Calculated properties

compound; symmetry; case; functional; remark; result; experimental value
hexagonal CuFeSc2O5; P63/mmc; -; r²SCAN+U, by a search for non-collinear orders; -; net moment with spins free to turn 0.00 μB per formula unit; -
Ti3NbGe5Si3; P2; -; TM; -; density of states within about 0.4 eV of the Fermi level 0.315 states/eV per atom; -
tetragonal Sr5Sn3; I4/mcm; conduction electrons; r²SCAN + SOC; The undoped crystal's own electrons and holes change the coefficient by 10 μV/K or more up to 10²⁰ per cm³ at 300 K, up to 10²⁰ at 600 K and up to 10²⁰ at 900 K, and the second set's often at heavier doping and lower temperature too. Those values hang on the overlap, and on giving electrons and holes the same relaxation time. r2SCAN can close a real gap. HSE06 gives these bands no gap; "Seebeck coefficient at 600 K (doping 1e+18 per cm³) -47 μV/K; Seebeck coefficient at 600 K (doping 1e+19 per cm³) -48 μV/K; Seebeck coefficient at 600 K (doping 1e+20 per cm³) -60 μV/K; Seebeck coefficient at 600 K (doping 1e+21 per cm³) -54 μV/K"; -
geikielite (magnesium titanium trioxide); R-3; biaxially strained by +3% in the (11-20) plane, cell otherwise fixed; r²SCAN+D3(BJ)-ATM; -; "mean electronic relative permittivity 4.356; long-wavelength refractive index (mean over directions) 2.087"; unstrained MgTiO3 (geikielite (hexagonal), R-3): refractive index 2.19 (mean index)